Ti2FeCo (Fm-3m) / DFT-r2SCAN / DOS at the Fermi level: 0.44 per eV per atom
x-Ca2SiO4, holes in the valence band / HSE06 + spin-orbit coupling (remark: The holes are so heavy that they may hop rather than move in bands, which the calculation assumes) / peak τ-scaled power factor σS²/τ at 300 K: 4.6 ×10¹⁰ W/(m K² s) / peak τ-scaled power factor σS²/τ at 600 K: 5.8 ×10¹⁰ W/(m K² s) / peak τ-scaled power factor σS²/τ at 900 K: 5.9 ×10¹⁰ W/(m K² s)
LiUF5 (I41/a) / r2SCAN+U / me* (DOS): 11 m0 / Nc at 300 K: 9.1e+20 per cm³ / ΔE to next CB (same spin): 0.00 eV / spin splitting between the conduction band edges: 1.09 eV / hole mass: 25 m0 / density-of-states mass md* for holes: 8.0 m0
Cu4FeSi2S7 (C2) / DFT-PBEsol (remark: not the ground state) / formation energy from the elements: -0.5 eV atom⁻¹